Simulation summary

With r²SCAN, we obtain for Y4InN5 in P3m1 a ρ_calc of 6.06 g/cm³, an energy relative to competing phases of 32 meV atom⁻¹, a cohesive energy of 5.84 eV/atom and a DOS(E_F) of 0.08 per eV per atom.

Calculations on Cs2Zr9Ru12Al5Sn2 in P-4m2 with GGA-PBEsol yield a ρ_calc of 7.54 g/cm³, an energy relative to competing phases of 87 meV atom⁻¹ and a DOS(E_F) of 0.59 per eV per atom.

Calculations on Zr4O5N2 in Cm with r²SCAN+rVV10 yield a ρ_calc of 5.90 g/cm³, an energy relative to competing phases of 262 meV atom⁻¹ and a cohesive energy of 7.28 eV/atom.

Calculations on MnCoB2 in Amm2 with r²SCAN yield a ρ_calc of 6.82 g/cm³, an energy relative to competing phases of 64 meV atom⁻¹, a cohesive energy of 5.40 eV/atom and a DOS(E_F) of 0.40 per eV per atom.

With r²SCAN+rVV10, we obtain for Er5Au2Bi in I4/mcm a ρ_calc of 11.70 g/cm³, an energy relative to competing phases of 6 meV atom⁻¹ and a DOS(E_F) of 0.78 per eV per atom.

With r²SCAN, we obtain for Ti3MoCu2 in P-3m1 a ρ_calc of 6.902 g/cm³, an avg. NN distance r_NN of 2.664 angstrom, a lattice parameter a of 4.370 angstrom, a cell parameter along the c axis of 5.334 angstrom and a ⟨d_NN⟩ (Cu site, 14-fold coordination) of 2.850 angstrom.

Calculations on RbBiO2 in C2/c with r²SCAN yield a ρ_calc of 6.29 g/cm³.

With vdW-DF-cx, we obtain for titanium tritelluride in P21/m a ρ_calc of 6.83 g/cm³, an energy relative to competing phases of 17 meV atom⁻¹ and a DOS(E_F) of 0.39 per eV per atom.

With GGA-PBEsol, we obtain for Ba2ScZrO6 in Fm-3m a ρ_calc of 5.816 g/cm³, an avg. NN distance r_NN of 2.255 angstrom, a lattice parameter a of 8.334 angstrom and a ⟨d_NN⟩ (Sc site, 6-fold coordination) of 2.086 angstrom.

Calculations on TiSn3Te3S5 in Pm with rVV10 yield a ρ_calc of 4.860 g/cm³, an avg. NN distance r_NN of 2.650 angstrom, a lattice parameter a of 6.434 angstrom, a cell length b of 3.689 angstrom, a cell parameter along the c axis of 13.64 angstrom and a conventional-cell β of 92.16 deg.

Calculations on Ti2Nb2C3 in R-3m with r²SCAN yield a ρ_calc of 6.250 g/cm³, an avg. NN distance r_NN of 2.168 angstrom, a lattice parameter a of 3.128 angstrom, a cell parameter along the c axis of 29.88 angstrom and a ⟨d_NN⟩ (Nb site, 6-fold coordination) of 2.238 angstrom.

With r²SCAN+rVV10, we obtain for glassy Ge–Te–S (42 at.% Ge, 20 at.% Te and 38 at.% S) (remark: a learned potential made the glass) a density d of 4.03 g/cm³.

Calculations on glassy Ta0.58Si0.25Hf0.17Ox with r²SCAN+rVV10 (remark: a learned potential made the glass) yield a density d of 6.21 g/cm³.

Calculations on Cs6K7 in P63/mmc with r²SCAN+rVV10 yield a ρ_calc of 1.45 g/cm³, an energy relative to competing phases of 2 meV atom⁻¹, a cohesive energy of 0.86 eV/atom and a DOS(E_F) of 0.89 per eV per atom.

Calculations on HfFeGe in P-62m with r²SCAN yield a ρ_calc of 10.91 g/cm³, an energy relative to competing phases of 21 meV atom⁻¹ and a cohesive energy of 5.51 eV/atom.

Calculations on Co4PdMn in Cm with GGA-PBEsol (remark: doubtful) yield a ρ_calc of 9.860 g/cm³, an avg. NN distance r_NN of 2.431 angstrom, a lattice parameter a of 8.294 angstrom, a cell length b of 2.515 angstrom, a cell parameter along the c axis of 7.065 angstrom and a conventional-cell β of 114.9 deg.